DFT results

ZrNiPtZn in I-4m2 / r²SCAN / states at the Fermi level: 0.35 per eV per atom
Sc5Rh2Ga5 in Immm / r²SCAN / elastic constant (C44): 50.1 GPa / elastic constant (C55): 81.0 GPa / elastic constant (C66): 58.0 GPa
I41md NbAs(103) on R-3c LaAlO3(11-20) / r²SCAN+rVV10 (remark: this method failed a lab check: work of separation) / work of separation: 0.87 J/m²
tetragonal strontium titanium trioxide (SrTiO3) in P4mm, lattice fixed to that of BaTiO3 / GLLB-SC (remark: doubtful) / electron effective mass: 0.86 m_e [measured: SrTiO3 (Pm-3m): electron mass = 1.3 m_e (density-of-states, degenerate n-type, Schottky barrier tunnelling)]
trigonal MgTa3Fe8 in P3m1, neutral vacancy on the iron sublattice (site 4 of 4), 36-atom supercell / TASK / density of states within about 0.4 eV of the Fermi level: 0.608 states/eV per atom / spin polarisation near the Fermi level: -3.47 % / net spin moment of the cell: 43.31 μB / largest spin moment on one atom: 2.482 μB
hexagonal ScRbO2 in P6_3/mmc / MACE-MPA-0 (machine-learned potential) / formation energy: -2.54 eV/atom
orthorhombic NbRuRhPt in Pmmm / HSE / density of states within about 0.4 eV of the Fermi level: 0.373 states/eV per atom
BiSbTe2S in R3m / r²SCAN+rVV10 / energy above hull: 5 meV/atom / cohesive energy: 2.95 eV/atom / density: 6.63 g/cm³ / formation energy with spin-orbit coupling: -0.213 eV/atom
Cd3Hg3Se2Te4 in Cm, +2.4% uniaxial strain along [010], other dimensions held / PET-MAD-S 1.6 (machine-learned potential) / lowest optical phonon at the zone centre (negative if imaginary): 23.18 cm⁻¹
monoclinic LaMg2Ni2 in C2/m / r²SCAN / mean Bader basin volume (La): 24.6 Å³ / mean Bader basin volume (Mg): 12.2 Å³ / mean Bader basin volume (Ni): 26.5 Å³
orthorhombic RbHf2Se6 in Immm / G0W0@r²SCAN / narrowing of the bands at the Fermi level by G0W0 from r2SCAN: -12 % / occupied bandwidth by G0W0 from r2SCAN: 6.82 eV / quasiparticle weight Z at the Fermi level by G0W0 from r2SCAN: 0.637
orthorhombic ZrAsS in Immm / r²SCAN / states at the Fermi level: 0.20 per eV per atom
alpha-quartz silicon(IV) oxide in P3_221, oxygen interstitial, in the growth environment that most promotes this defect / r²SCAN with HSE06 band edges / formation energy with Fermi level at valence band top (charge +1): 2.25 eV / formation energy with Fermi level at valence band top (charge 0): 3.34 eV / formation energy with Fermi level at valence band top (charge -1): 7.29 eV / formation energy with Fermi level at valence band top (charge -2): 12.24 eV
triclinic Cu2MgMn4(PO4)6 in P1 / r²SCAN+U / log moment slope with log volume: 0.12 / hydrostatic bulk modulus: 83.5 GPa
monoclinic Ca3Ir4Al7 in C2/m / r²SCAN / interband ε2 (0.5 eV): 77 / interband ε2 (0.75 eV): 55 / interband ε2 (1 eV): 42 / interband ε2 (1.25 eV): 28 / interband ε2 (1.5 eV): 24 / interband ε2 (2 eV): 17
Rh5InAl4 in P4/mmm / r²SCAN / unscreened plasma energy of free electrons: 4.63 eV / least unscreened plasma energy over polarisations: 4.57 eV / lowest plasmon: 19.34 eV / plasmonic quality −ε1/ε2 at 633 nm: 0.05 / sunlight absorbed by an opaque piece: 45 % / daylight through a 10 nm film: 31 %
rhombohedral S in R-3 / vdW-DF-cx / computed band gap: 1.80 eV [measured: S (Fddd): band gap = 2.6 eV (300 K)]
monoclinic SrPb2MnBr8 in P2/m / r²SCAN+U+rVV10 / nearest neighbours (Mn–Br): 2.70 Å / nearest neighbours (Pb–Br): 3.01 Å / nearest neighbours (Sr–Br): 3.01 Å
AgCu2SbTe4 in I-42m, (001) surface, ending in 2 Te over 2 Cu and, on the other side, ending in AgSb over 2 Te / r²SCAN+rVV10 / mean surface energy: 0.52 J/m² / mean tensile surface stress averaged over directions: 0.9 N/m
monoclinic Ba7Ca2Mn5O20 in C2 / r²SCAN+U / density: 5.40 g/cm³ / energy above competing phases: -10 meV/atom
monoclinic La8CoSn2 in C2/m / r²SCAN / mean Bader charge (La): 0.69 e / mean Bader charge (Co): -1.75 e / mean Bader charge (Sn): -1.89 e
monoclinic K3LaP2S8 in P2_1/c / r²SCAN+rVV10 / mean Bader basin volume (K): 21.8 Å³ / mean Bader basin volume (La): 20.6 Å³ / mean Bader basin volume (P): 9.8 Å³ / mean Bader basin volume (S): 32.1 Å³
monoclinic ordered Sc0.25Ga0.25Al0.5N in Pm, (100)-plane biaxial strain: -1.5%, cell clamped out of plane / PET-OMat-S (machine-learned potential) / energy relative to the unstrained cell: 7.159 meV/atom / mean in-plane stress, positive in tension: -6.662 GPa
tetragonal LiCdMnCl6 in P4_2nm / r²SCAN+U / magnetic moment: 0.00 μB/atom